Compound & Symmetry & Method & Result \\
\hline
Ta2Re2Ga & R-3m & r2SCAN & density 16.84 g/cm³; energy above competing phases 190 meV/atom; cohesive energy 7.00 eV/atom; states at Fermi level 0.65 per eV per atom \\
YbUO2N & Pnma & r2SCAN & density 10.53 g/cm³; energy above competing phases 87 meV/atom; cohesive energy 6.45 eV/atom; states at Fermi level 0.50 per eV per atom \\
In$_2$CaAsP & P$\bar{3}$m1, no. 164 & PBE & density 4.72 g/cm³; energy above competing phases 5 meV/atom; cohesive energy 3.20 eV/atom \\
NiFeAs & P4/nmm, no. 129 & r2SCAN & density 8.13 g/cm³; energy above competing phases 71 meV/atom; states at Fermi level 0.69 per eV per atom \\